Crystal & Space group & Case & Theory & Remark & Result \\
\hline
KNd(SO4)2·H2O & P21/c & self-localized hole & DFT (r2SCAN) & - & stabilisation energy of the self-trapped state 1.20 eV; level energy relative to the VBM (E − E_VBM) 3.02 eV; energy cost of the lattice distortion 1.82 eV \\
K3Ge(OH)S3·H2O & P-1 & self-localized hole & DFT (r2SCAN) & - & stabilisation energy of the self-trapped state 0.66 eV; level energy relative to the VBM (E − E_VBM) 1.78 eV; energy cost of the lattice distortion 1.12 eV \\
SrAgSF & P4/nmm & self-trapped electron polaron & DFT (r2SCAN) & The perfect crystal gains by a distortion that a defect or a carrier set off in another calculation, so it is probably unstable at 0 K, and these numbers are for the undistorted form; no self-trapped carrier was found & stabilisation energy of the self-trapped state 0.00 eV \\
BaSbO2Cl & Cmcm & self-localized hole & DFT (r2SCAN) & - & stabilisation energy of the self-trapped state 0.46 eV; level energy relative to the VBM (E − E_VBM) 1.31 eV; energy cost of the lattice distortion 0.85 eV; barrier height for site-to-site hopping 0.05 eV \\
beta-ZnP2 & P21/c & self-trapped electron polaron & DFT (r2SCAN) & no self-trapped carrier was found & stabilisation energy of the self-trapped state 0.00 eV \\
Ba3ThSe5S2 & Imm2 & self-trapped hole & r2SCAN+rVV10 & - & stabilisation energy of the self-trapped state 0.07 eV; level energy relative to the VBM (E − E_VBM) 0.44 eV; energy cost of the lattice distortion 0.37 eV; barrier height for site-to-site hopping 0.07 eV \\
chalcopyrite-type ZnSiP2 & - & self-trapped electron polaron & DFT (r2SCAN) & no self-trapped carrier was found & stabilisation energy of the self-trapped state 0.00 eV \\
BaSc2Si3O10 & P21/m & self-localized hole & DFT (r2SCAN) & - & stabilisation energy of the self-trapped state 0.95 eV; level energy relative to the VBM (E − E_VBM) 2.29 eV; energy cost of the lattice distortion 1.34 eV; barrier height for site-to-site hopping 0.41 eV \\
Pb5O4(SO4) & P21/c & self-trapped electron & DFT (r2SCAN) & - & stabilisation energy of the self-trapped state 0.16 eV; level position below the CBM 0.98 eV; energy cost of the lattice distortion 0.82 eV \\
Li2GeO3 & Cmc21 & self-trapped electron polaron & DFT (r2SCAN) & - & stabilisation energy of the self-trapped state 0.07 eV; level position below the CBM 2.49 eV; energy cost of the lattice distortion 2.42 eV \\
TlHCO2 & Pnna & self-trapped electron polaron & DFT (r2SCAN) & - & stabilisation energy of the self-trapped state 0.49 eV; level position below the CBM 1.52 eV; energy cost of the lattice distortion 1.03 eV; barrier height for site-to-site hopping 0.04 eV \\
BaBe2Si2O7 & Pmn21 & self-localized hole & DFT (r2SCAN) & - & stabilisation energy of the self-trapped state 0.97 eV; level energy relative to the VBM (E − E_VBM) 2.41 eV; energy cost of the lattice distortion 1.44 eV \\
Cd2Sn2AsP3 & C2 & self-trapped hole & r2SCAN+rVV10 & no self-trapped carrier was found & stabilisation energy of the self-trapped state 0.00 eV \\
Y2ScInS6 & R3 & self-localized hole & DFT (r2SCAN) & - & stabilisation energy of the self-trapped state 0.15 eV; level energy relative to the VBM (E − E_VBM) 1.06 eV; energy cost of the lattice distortion 0.91 eV \\